Calculated properties

r2SCAN+rVV10 gives PdSe2O5 [C2/c] a Pd phonon band center of 180 1/cm, a Se phonon band center of 255 1/cm and an O phonon band center of 446 1/cm.

r2SCAN+U predicts that CrCsF₆K₂ [No. 14] has an opposite-spin valence band edge below the VBM of 2.23 eV and an absolute difference between majority- and minority-spin CBM energies of 0.70 eV.

r²SCAN gives AuMg₈Pd₂ [No. 12] a N(EF) with SOC of 0.35 per eV per atom.

r²SCAN predicts that BaSr3Sn2 [Pmc21] (remark: signs depend on the cell's orientation) has an e15 of 0.15 C/m2, an e24 of -0.07 C/m2, an e31 of 0.03 C/m2, an e32 of -0.11 C/m2 and an e33 of 0.14 C/m2.

GGA-PBEsol predicts that the (30-31) surface of AcVGe3 [P63/mmc] has a γ_surf of 1.29 J m-2.

r2SCAN+U+rVV10 gives KMnBrCl2 [P4/mmm] a Mn quadrupolar coupling magnitude of 13.8 MHz, a highest zero-field quadrupole resonance frequency of the Mn nuclei of 4.14 MHz, a Vzz at the Br nucleus of 17.8 ×10²¹ V/m², a (Vxx − Vyy)/Vzz at the Br site of 0.00, a Br quadrupolar coupling magnitude of 133 MHz and a highest zero-field quadrupole resonance frequency of the Br nuclei of 66.4 MHz.

r²SCAN predicts that AsBa₂Pt₄Sn₃ [No. 115] has a mass density of 10.4 g/cm^3.

r²SCAN predicts that CuMgNbPt [No. 216] has a L* value of 80, a color coordinate a* of 4, a CIELAB b* of 8 and a metric chroma C*ab of 9.

r²SCAN gives K₃O₈P₂Tb [No. 11] (T/K = 300) a 50% thermal conductivity accumulation frequency of 54 1/cm and a 90% thermal conductivity accumulation frequency of 181 1/cm.

HSE predicts that the BiCsGaH (11-20) surface [No. 156] (thickness t = 6.8 Å) has a calculated min. direct gap of 1.734 eV.

r2SCAN+rVV10 gives K2ReBr4Cl2 [C2/m] an electron DOS effective mass of 3.5 mₑ, a CB effective density of states at room temperature of 1.7e+20 cm⁻³, an energy offset of the next same-spin conduction band of 0.03 eV, a mh* of 2.0 mₑ, a hole DOS mass mdh of 2.8 mₑ and a valence band effective density of states Nv at room temperature of 1.2e+20 cm⁻³.

r²SCAN gives LiAgAl2Sn2Se8 [Imm2] (+0.5% uniaxial strain along [001]) an optical transition energy (median) of 4.693 eV, an E(ε) − E(0) of 0.062 meV atom⁻¹ and a uniaxial stress σ (positive in tension) of 0.190 GPa.

r²SCAN predicts that Li₂MnO₄Sn [No. 7] has a mass density of 4.29 g/cm^3, a ΔE vs. competing phases of 116 meV atom⁻¹ and a cohesive energy Ec of 4.56 eV/atom.

r²SCAN predicts that MnRh₂Y [No. 225] (remark: metallic, and in good metals electrons carry most of the heat) has a ratio of bulk modulus to shear modulus of 2.51, a vl of 4.90 km s⁻¹, a shear sound velocity of 2.50 km s⁻¹, an average speed of sound of 2.80 km s⁻¹, a Debye temperature of 325 K and a κ_min of 0.84 W/mK.

DD-RSH-CAM predicts that antisite Cu on the Y sublattice (CuY) in Cu₃Sb₄Y₃ [No. 220] (remark: further charges may be stable) has an acceptor ionization energy (-/0) of 0.01 eV, a (-/0) acceptor level below the conduction band of 0.41 eV, a (2-/-) double acceptor level above the valence band of 0.05 eV and a (2-/-) double acceptor level below the conduction band of 0.37 eV.

r2SCAN0 predicts that CsHf₂O₆Y [No. 81] has a calculated smallest direct band-gap energy Eg,dir of 5.73 eV, a mass density of 6.00 g/cm^3 and a ΔE vs. competing phases of 77 meV atom⁻¹.